formula; symmetry; functional; remark; result
ScGa2; Cmcm; PBEsol; without LO-TO splitting; top zone-centre optical mode 272 cm-1
KHo(SO4)2·H2O; P2_1/c; r2SCAN; -; "dNN(H–O) 0.97 Å; dNN(S–O) 1.46 Å; dNN(Ho–O) 2.28 Å; dNN(K–O) 2.69 Å"
YPd3Au2; Cmmm; MS-PBEl; -; average volume per atom 18 Å³ per atom
BaFe2Cl8; C2/c; r2SCAN+U+rVV10; -; "average atomic basin volume of barium from Bader analysis 26.2 Å3; average atomic basin volume of iron from Bader analysis 11.2 Å3; average atomic basin volume of chlorine from Bader analysis 33.9 Å3"
In4NSb3; Pmm2; PET-OMAD-S (machine-learned potential); -; ΔEf 0.1 eV atom⁻¹
SmTiGe; I4/mmm; r2SCAN; -; "Vzz(Ti) 0.33 ×10²¹ V/m²; quadrupole asymmetry parameter for titanium 0.03; Ti quadrupolar coupling constant CQ (absolute value) 1.95 MHz; highest zero-field quadrupole resonance frequency of the Ti nuclei 0.418 MHz; Vzz(Ge) 0.36 ×10²¹ V/m²; quadrupole asymmetry parameter for germanium 0.00"
orthorhombic CaCl2(100) on top of tetragonal CuInSe2(101); -; r2SCAN+rVV10 with HSE06 band edges; -; "band offset VBM(CaCl2) − VBM(CuInSe2) -2.91 eV; band offset CBM(CaCl2) − CBM(CuInSe2) 3.40 eV"
Co3In2B2; Cmmm; PBEsol; without LO-TO splitting; top zone-centre optical mode 847 cm-1